{"compound": "hexagonal Zr6Ti4Al3Sb3", "space_group": "#189", "method": "r2SCAN", "magnetic moment [μB per formula unit]": 0.00}
{"compound": "cubic ReFeRhGe", "space_group": "#216", "method": "HSE06", "remark": "another spin order may be lower", "magnetic moment [μB per formula unit]": 4.05}